Compound	Space group	Functional	Result
Zn₂ScNO₂	Cmc2₁	HSE06	cell volume V 300.8 Å³; number of formula units Z 4
AlGaPAs	Pm	PET-OMAD-S (machine-learned potential)	cell volume V 172.0 Å³; number of atoms in the cell 8
KCO₂N₅	P2₁/c	r²SCAN	cell volume V 505.4 Å³; number of formula units Z 4; volume per atom 14.04 Å³
calcium manganese indium oxide CaMnInO₄	C2	r2SCAN+U+rVV10	cell volume V (28 atoms) 327.3 Å³; volume per atom 11.69 Å³